Calculated properties

Dy3Pd2Ge3 (Cmcm) was studied in r²SCAN (remark: 4f moments left out), where its net moment equals 0.00 μB per atom.

Within r²SCAN, BiB2O4(OH) (P31) is found to have a rms displacement at 298 K (O, c) of 0.096 Å and a rms displacement at 298 K (O, perpendicular to c) of 0.091 Å.

The (101) surface of Zr2Cu2Si2AsP (P4mm) (ending in half a plane of As over CuSi and, on the other side, ending in half a plane of As over P) was studied in r²SCAN, where its mean surface energy equals 1.77 J/m² and its mean tensile surface stress averaged over directions equals 1.9 N/m.

TiFe4Al (F-43m) was studied in r²SCAN, where its absorption of a small sphere in water (400 to 700 nm) equals 13 μm²/μm³ and its absorption of a small sphere in water (700 to 1350 nm) equals 4.1 μm²/μm³.

In2Se3 (indium sesquiselenide) (R-3c) (at 300 K) was studied in r²SCAN+rVV10, where its lattice thermal conductivity within one 100 nm grain (a) equals 1.4 W/(m K), its lattice thermal conductivity within one 100 nm grain (b) equals 1.4 W/(m K) and its lattice thermal conductivity within one 100 nm grain (c) equals 1.6 W/(m K).

Within r²SCAN with spin–orbit coupling, Ag2BeGeSe4 (I-4) (remark: The undoped crystal's own electrons and holes change the coefficient by 10 μV/K or more up to 10¹⁸ per cm³ at 900 K, and the second set's often at heavier doping and lower temperature too. Those values hang on the gap, and on giving electrons and holes the same relaxation time. r2SCAN usually makes a gap too narrow. HSE06 gives these bands a gap of 1.63 eV) is found to have a undoped conductivity over relaxation time (a, 600 K) of 0.00011 ×10¹⁸ per Ω m s, a undoped conductivity over relaxation time (a, 900 K) of 0.0081 ×10¹⁸ per Ω m s, a undoped conductivity over relaxation time (c, 600 K) of 0.00012 ×10¹⁸ per Ω m s and a undoped conductivity over relaxation time (c, 900 K) of 0.0078 ×10¹⁸ per Ω m s.

Within HSE06 with spin–orbit coupling, negative charge carriers (e⁻) in LaYO3 (lanthanum yttriate) (Ibca) is found to have a Seebeck coefficient at 900 K (doping 1e+18 per cm³) of -577 μV/K, a Seebeck coefficient at 900 K (doping 1e+19 per cm³) of -380 μV/K, a Seebeck coefficient at 900 K (doping 1e+20 per cm³) of -196 μV/K and a Seebeck coefficient at 900 K (doping 1e+21 per cm³) of -70 μV/K.

rock salt sodium fluoride (at 300 K) was studied in r²SCAN, where its frequency below which heat is carried (50%) equals 152 cm-1 and its frequency below which heat is carried (90%) equals 237 cm-1.

Ca2HgP2 (I4/mmm) (on the lattice of Sr2HgP2) was studied in LAK, where its calculated band gap equals 0.90 eV.

Sn4SeS3 (Pm) was studied in r²SCAN+rVV10, where its gap slope with pressure equals -94.9 meV/GPa, its calculated gap slope with log volume equals 2.87 eV, its calculated least direct gap slope with log volume equals 4.45 eV and its hydrostatic bulk modulus equals 30.2 GPa.

Within r²SCAN+U, a substitutionally disordered alloy of GdTixCr1−xO3 (x = 0.5) (Pnma) is found to have a mean sizes of spin moments in atomic spheres (Gd) of 6.84 μB, a mean sizes of spin moments in atomic spheres (Cr) of 2.43 μB and a mean sizes of spin moments in atomic spheres (Ti) of 0.65 μB.

Ti4Ni4In2SbP (I-4) was studied in r²SCAN, where its energy of formation equals -0.59 eV per atom.